{"formula": "Bi3In2Na3", "sg": "Cmcm", "xc": "r²SCAN+rVV10", "cell volume [Å³]": 998.1, "number of formula units Z": 4}
{"formula": "Al4Tb", "sg": "Imma", "xc": "DFT-r2SCAN", "unit-cell volume (20 atoms) [Å³]": 374.1}